Simulation summary

r2SCAN+rVV10 gives monoclinic Rb₂BaSrBr₆ (P2₁/c) an effective mass of electrons along the crystallographic b axis of 0.36 m_0, a conduction-band effective mass at 12° from the a axis of 0.38 m_0 and an effective electron mass at 12° to the ab-plane normal of 0.39 m_0.
r2SCAN+rVV10 predicts that hexagonal boron nitride (P6₃/mmc) has a monolayer EA of 0.85 eV, a layer thickness between outermost atomic planes of 0 Å, a single-layer strain on separation from the parent crystal of 0.0 %, a stacking period per layer in the parent crystal of 3.50 Å and a d_min (interlayer, atom to atom) of 3.50 Å.
PET-OMAD-S (machine-learned potential) predicts that CaMg5As4 (P-3m1) has a Hill shear modulus of 29.28 GPa, a VRH-averaged elastic modulus E of 73.95 GPa, an elastic stiffness c11 of 97.76 GPa, an elastic stiffness c12 of 41.99 GPa, an elastic stiffness c13 of 27.34 GPa and an elastic stiffness c33 of 83.36 GPa.
r2SCAN+rVV10 predicts that hexagonal LiSrP (P6₃/mmc) has a magnetization M of 0.00 Bohr magnetons per atom.
r2SCAN gives tetragonal LaPtGa₃ (I4mm) (remark: without LO-TO splitting) a highest phonon wavenumber at q = 0 (without LO–TO splitting) of 215 cm-1.
r2SCAN gives tetragonal YNiAs₂ (P4/nmm) a bare intraband plasma frequency ħω_p of 4.26 eV, a smallest principal value of unscreened ħω_p of 2.65 eV, a lowest plasmon frequency of 17.30 eV, a −Re(ε)/Im(ε) at a wavelength of 633 nm of 0.43, a total solar absorptance of an opaque surface of 39 % and a T_lum (film thickness 10 nm) of 40 %.
r2SCAN with spin–orbit coupling gives n-type carriers in triclinic Na₄P₄O₁₂·4H₂O a maximum PF/τ at room temperature of 3.1 ×10¹⁰ W/(m K² s), a maximum PF/τ at 600 K of 8.6 ×10¹⁰ W/(m K² s) and a maximum PF/τ at 900 K of 15 ×10¹⁰ W/(m K² s).
r2SCAN predicts that Co on Al's site in amorphous LaAlO3 (mean over sites, Fermi level at the valence band's top, against fcc Co and fcc Al) (remark: the same calculation in HSE06 failed its lab check; a learned potential made the glass) has a defect formation energy (q = +1) of 4.85 eV, a defect formation energy (q = 0) of 5.54 eV, a defect formation energy (q = -1) of 7.34 eV and a defect formation energy (q = -2) of 10.91 eV.